Calculated properties

r2SCAN+rVV10 run on CrTc2O8 (C2/m) finished: energy above hull = 40 meV/atom, cohesive energy = 5.28 eV/atom, states at Fermi level = 0.22 per eV per atom, unenhanced Sommerfeld coefficient = 5.8 mJ/(mol K²), density = 4.24 g/cm³
PBEsol+DMFT run on TiNi2Sn (Fm-3m) finished: electronic heat capacity coefficient γ = 6.876 mJ/(mol K²); vs measured: Sommerfeld coefficient 6.88 mJ/(mol K²) (Heusler)